monoclinic La₃Cu₂In₄ (C2/m, No. 12) by r²SCAN => number of electrons in occupied 5s states per In atom 1.1, centroid of the occupied In 5s PDOS (EF = 0) -5.80 eV, number of electrons in occupied 5p states per In atom 2.2, centroid of the occupied In 5p PDOS (EF = 0) -2.08 eV
tetragonal K₂MgCdSb₂ (P4̄m2, No. 115) by r²SCAN+rVV10 => number of electrons in occupied 3p states per K atom 6.0, centroid of the occupied K 3p PDOS (E_VBM = 0) -14.75 eV, number of electrons in occupied 4d states per Cd atom 10, centroid of the occupied Cd 4d PDOS (E_VBM = 0) -8.84 eV, number of electrons in occupied 5s states per Sb atom 1.8, centroid of the occupied Sb 5s PDOS (E_VBM = 0) -8.76 eV
monoclinic Mn₃FeAsP₃ (Pm, No. 6) by r²SCAN => number of electrons in occupied 4p states per As atom 3.6, centroid of the occupied As 4p PDOS (EF = 0) -4.60 eV, number of electrons in occupied 3p states per P atom 3.7, centroid of the occupied P 3p PDOS (EF = 0) -4.71 eV
rhombohedral NaLaSe₂ (R3̄m, No. 166) by r²SCAN+rVV10 => number of electrons in occupied 5d states per La atom 1.8, number of electrons in occupied 4f states per La atom 0.2, centroid of the occupied La 4f PDOS (E_VBM = 0) -0.71 eV, number of electrons in occupied 4p states per Se atom 4.9, centroid of the occupied Se 4p PDOS (E_VBM = 0) -1.21 eV
rhombohedral NaCmTe₂ (R3̄m, No. 166) by r²SCAN+rVV10 => per-atom curium 6d orbital population (occupied states) 1.9, per-atom curium 5f orbital population (occupied states) 7.1, centre of the filled Cm 5f band with respect to the valence band maximum -3.16 eV, number of electrons in occupied 5s states per Te atom 1.7, centroid of the occupied Te 5s PDOS (E_VBM = 0) -10.15 eV, number of electrons in occupied 5p states per Te atom 4.7
KH3Se2O6 (Pbcn) by r²SCAN+rVV10 => number of electrons in occupied 2p states per O atom 4.9, centroid of the occupied O 2p PDOS (E_VBM = 0) -2.55 eV
Zr3Pt3ZnAl2 (Amm2) by r²SCAN => number of electrons in occupied 3p states per Al atom 2.4, centroid of the occupied Al 3p PDOS (EF = 0) -3.26 eV
Pb5Zr3Ti2O15 (R3m) by r²SCAN => number of electrons in occupied 6s states per Pb atom 1.8, centroid of the occupied Pb 6s PDOS (E_VBM = 0) -5.48 eV, number of electrons in occupied 6p states per Pb atom 0.9, centroid of the occupied Pb 6p PDOS (E_VBM = 0) -2.96 eV, number of electrons in occupied 4d states per Zr atom 1.8, centroid of the occupied Zr 4d PDOS (E_VBM = 0) -3.35 eV